crystal; symmetry; method; average volume per atom [Å³ per atom]
BaNbF7; P21/m; r2SCAN; 15